Calculated properties

cobalt ditelluride (CoTe₂) (No. 12) was studied in SevenNet-0 (machine-learned potential), where its unit cell volume (18 atoms) equals 403.3 Å³.

Hf₂CSn MAX phase (No. 194) was studied in HSE12s, where its unit cell volume (Z = 2) equals 138.7 Å³.

Hg₃AsS₄Cl (No. 186) was studied in HSE06+D3, where its cell volume equals 420.3 Å³ and its number of formula units Z equals 2.

Within r²SCAN, the aluminum niobium oxide Al₄Nb₃O₁₄ (No. 143) is found to have a unit cell volume of 214.6 Å³ and a number of formula units Z of 1.